DFT results

Task: estimate the self-consistent phonons (a learned potential corrected by r²SCAN+rVV10, on DFT's structure as the potential relaxed it when warm) result for TlPbSCl (Cmcm, no. 63) (temperature: 300).
Answer: SCPH lowest static phonon frequency of the superlattice at room temperature with an interatomic potential corrected to the r2SCAN level 5 cm-1, static frequency of the softest cell-doubling mode at room temperature (SCPH, r2SCAN-corrected potential) 7 cm-1, lowest static optical phonon frequency at Γ (SCPH, r²SCAN-corrected potential, 300 K) 19 cm-1, degree of anharmonicity at room temperature (SCPH, machine-learned potential corrected to r2SCAN) 0.45, vibrational contribution to the free energy at room temperature by SCPH with an interatomic potential corrected to the r2SCAN level -77.4 meV atom⁻¹ and SCPH phonon entropy S$_{ph}$(300 K) from an ML potential with an r²SCAN correction 199.2 J/(mol K)